Simulation summary

We ran PET-OMAD-S (machine-learned potential) on L12 Ag<sub>3</sub>Mg and found that its formation enthalpy is -0.16 eV/atom.